Simulation summary

Calculations on Li2CuW2O8 [P-1] (at 300 K) with r2SCAN yield a lattice contribution to the thermal conductivity of 4.8 W/(m K), a κ_L (isotopically pure) of 4.8 W/(m K), a polycrystalline lattice thermal conductivity (100 nm grain size) of 3.5 W/(m K), a lattice thermal diffusivity α_L of 1.7 mm²/s, a volumetric heat capacity at constant volume of 2.86 MJ/(m³ K) and a heat-capacity-weighted anharmonic linewidth-to-frequency ratio in percent of 2.4.
With r2SCAN, we obtain for Cu2MgSiTeSe3 [Cm] (at 600 K) a κ_L along a of 1.9 W/(m K), a LTC along the b-axis of 2.1 W/(m K) and a lattice part of the thermal conductivity along c of 1.8 W/(m K).